First-principles data

Y2MgPtO6 (P2_1/c) | r2SCAN | average Bader charge of Y 2.25 e | average Bader charge of Mg 1.75 e | average Bader charge of Pt 1.54 e | average Bader charge of O -1.30 e